Computed values

HgMgS2 in P3m1 / DFT-PBEsol / calculated E_g 0.70 eV
InAlSb2 in P3m1, uniaxial [11-20] strain of -0.75% / DFT (LDA) / calculated E_g 0.16 eV
beta-BaZn2P2 (101), film thickness 7.6 Å / revPBE / calculated E_g 0.77 eV
ScAlN2 in P-4m2 / HSEsol / calculated E_g 3.34 eV
Na2MgCl4 in Pbam / r2SCAN+rVV10 / calculated E_g 5.77 eV
ScInS2 in R-3m / DFT-HSE06 / calculated E_g 0.79 eV
Na4LiTlSe4 in I222 / DFT-HSE06 / calculated E_g 1.91 eV
Li4BeTeBr4 in P3m1 / DFT-HSE06 / calculated E_g 3.77 eV